[DFT-r2SCAN] Ce3In (Pm-3m): mass per unit volume = 7.57 g/cm3
[DFT-r2SCAN] AuAgNi₆In₄ (P3m1, No. 156): mass per unit volume = 10.30 g/cm3, mean nearest-neighbour (NN) spacing = 2.559 Å, unit-cell edge length a = 4.320 Å, lattice parameter c = 11.13 Å, Ni-site bond distance averaged over the first neighbor shell = 2.807 Å
[DFT-r2SCAN] Y₃Bi₂Te (Immm, No. 71): mass per unit volume = 7.29 g/cm3, decomposition energy (negative if stable) = -1 meV per atom, cohesion energy = 4.49 eV atom⁻¹, density of states at the Fermi energy = 0.32 per eV per atom
[optB86b-vdW] (NO₂)₈NbSb₇F₄₈ (Immm, No. 71): mass per unit volume = 3.36 g/cm3, decomposition energy (negative if stable) = -7 meV per atom
[DFT-r2SCAN] Cu₂ZrIn (Fm3̄m, No. 225): mass per unit volume = 8.50 g/cm3, decomposition energy (negative if stable) = -27 meV per atom, cohesion energy = 4.25 eV atom⁻¹, density of states at the Fermi energy = 0.32 per eV per atom
[DFT-r2SCAN] Ba₅Zn₂Sn (I4/mcm, No. 140): mass per unit volume = 4.66 g/cm3
[r2SCAN+rVV10] O3-lithium chromium oxide: mass per unit volume = 4.40 g/cm3, decomposition energy (negative if stable) = -129 meV per atom, cohesion energy = 5.24 eV atom⁻¹
[DFT-r2SCAN] L21 Fe₂TiAl: mass per unit volume = 6.39 g/cm3, decomposition energy (negative if stable) = 44 meV per atom, density of states at the Fermi energy = 0.78 per eV per atom
[DFT-r2SCAN] SrCrO3 (P4/mmm): mass per unit volume = 5.62 g/cm3, decomposition energy (negative if stable) = 21 meV per atom, cohesion energy = 5.44 eV atom⁻¹
[DFT-r2SCAN] WBe₂ (P6/mmm, No. 191): mass per unit volume = 11.02 g/cm3, decomposition energy (negative if stable) = 202 meV per atom, cohesion energy = 5.30 eV atom⁻¹, density of states at the Fermi energy = 0.21 per eV per atom [measured: WBe2 (P63/mmc): density = 10.744 g/cm³ (X-ray density)]
[DFT-r2SCAN] Zn2Al2S5 (P21): mass per unit volume = 3.06 g/cm3, decomposition energy (negative if stable) = 15 meV per atom, cohesion energy = 3.91 eV atom⁻¹
[DFT-r2SCAN] Cr₃Sn (Pm3̄n, No. 223): mass per unit volume = 8.475 g/cm3, mean nearest-neighbour (NN) spacing = 2.449 Å, unit-cell edge length a = 4.757 Å, mean nearest-neighbour (NN) distance of chromium for a coordination number of 14 = 2.764 Å
[DFT-r2SCAN] Mn₂Ga₃ (I4/mmm, No. 139): mass per unit volume = 7.29 g/cm3, decomposition energy (negative if stable) = 89 meV per atom, cohesion energy = 3.11 eV atom⁻¹, density of states at the Fermi energy = 0.29 per eV per atom
[DFT-r2SCAN] double perovskite Ca₂InOsO₆: mass per unit volume = 6.53 g/cm3, decomposition energy (negative if stable) = 0 meV per atom, cohesion energy = 5.42 eV atom⁻¹
[rev-vdW-DF2] Pb2TeI2 (R-3m): mass per unit volume = 6.71 g/cm3, decomposition energy (negative if stable) = 9 meV per atom
[DFT-r2SCAN] LiAg₃TiSe₃S (R3m, No. 160): mass per unit volume = 4.788 g/cm3, mean nearest-neighbour (NN) spacing = 2.474 Å, unit-cell edge length a = 8.591 Å, lattice parameter c = 10.54 Å, mean nearest-neighbour (NN) distance of selenium for a coordination number of 5 = 2.635 Å, mean nearest-neighbour (NN) distance of sulfur for a coordination number of 5 = 2.498 Å